We ran r2SCAN on Ca2H2BrI (space group P4mm) and found that its volume is 22.3 Å³/atom.
We ran r²SCAN+D4 on ScSe2S (space group Cmcm) and found that its barrier to sliding is 2.67 meV/Å² and its barrier to sliding, at the harder gap if there are two is 2.67 meV/Å².
When Zn2VO3(PO4) (space group Cm) is calculated with r2SCAN, the energy above hull is 6 meV/atom, the cohesive energy is 5.02 eV/atom and the density is 4.33 g/cm³.
When As2CaRh5 (space group #71) is calculated with r2SCAN, the net moment is 0.00 μB/atom.
We ran r2SCAN on BPd3Sr (space group #107) and found that its mean interband ε2 from 800 to 2500 nm is 20.
When KNaO4S (space group #164) is calculated with r2SCAN, the calculated band gap is 6.12 eV.
We ran r2SCAN on BiCu2F8 (space group #97) and found that its log moment slope with log volume is -0.43 and its hydrostatic bulk modulus is 37.5 GPa.
We ran HSE06 on P (space group P2/m) and found that its calculated layer band gap is 1.53 eV.
When GeO8P2Pb (space group #12) is calculated with r2SCAN, the distance to the next valence band is 0.17 eV.
When RbSe2Tb (space group #166) (at 300 kelvin) is calculated with r²SCAN+rVV10, the median free path (heat carriers) is 18 nm, the median speed (heat carriers) is 1.7 km/s and the median lifetime (heat carriers) is 10 ps.
When AuCTiZr2 (space group #123) is calculated with r2SCAN, the shear modulus is 104 GPa, the Young's modulus is 257 GPa, the Poisson ratio is 0.24, the density is 8.57 g/cm³, the hydrostatic bulk modulus is 165 GPa and the universal anisotropy index is 0.25.
We ran r²SCAN+rVV10 on C11H15N5O2 (space group #2) and found that its volume is 8.5 Å³/atom.
When holes in SrCa3Sn2 (space group Pmc21) is calculated with r²SCAN + SOC (remark: The undoped crystal's own electrons and holes change the coefficient by 10 μV/K or more up to 10¹⁸ per cm³ at 600 K and up to 10¹⁹ at 900 K, and the second set's often at heavier doping and lower temperature too. Those values, of which some even have their sign reversed, hang on the gap, and on giving electrons and holes the same relaxation time. r2SCAN usually makes a gap too narrow. HSE06 gives these bands a gap of 0.57 eV), the highest power factor over relaxation time (300 K) is 4.8 ×10¹⁰ W/(m K² s), the highest power factor over relaxation time (600 K) is 10 ×10¹⁰ W/(m K² s) and the highest power factor over relaxation time (900 K) is 15 ×10¹⁰ W/(m K² s).
When Bi2HfO6Sr (space group #146) is calculated with r2SCAN, the r2SCAN gap without the coupling is 3.49 eV.
We ran r2SCAN on Mg2O7Ta2 (space group #2) (at 300 kelvin) and found that its frequency below which heat is carried in 100 nm grains (50%) is 78 cm-1 and its frequency below which heat is carried in 100 nm grains (90%) is 355 cm-1.
When scotlandite (lead sulphite) is calculated with r2SCAN, the bulk over shear modulus is 2.44, the longitudinal sound speed is 3.81 km/s, the transverse sound speed is 1.96 km/s, the mean sound speed is 2.20 km/s, the Debye temperature is 267 K and the minimum lattice thermal conductivity is 0.72 W/(m K).